1. HfS3Zn in R-3c: DFT (PBEsol) cell volume (hexagonal axes) 612.2 Å³, number of atoms in the cell 30
2. CuH2Rb in Fd-3m: r2SCAN meta-GGA cell volume 467.7 Å³, number of formula units Z 8
3. LaAlO3 in C2/m: MACE-MPA-0 (machine-learned potential) cell volume (20 atoms) 274.2 Å³
4. CHfNTi in P3m1: r2SCAN meta-GGA cell volume 44.05 Å³, number of formula units Z 1, volume per atom 11.01 Å³